When Fe4As5O13 (P-1) is calculated with r²SCAN+U, the distance to the next valence band of its spin is 0.02 eV and the distance to the valence top of the other spin is 0.58 eV.
When K$_3$MoF$_7$ (Cm) is calculated with r²SCAN+U, the distance to the next valence band of its spin is 0.00 eV and the distance to the valence top of the other spin is 2.22 eV.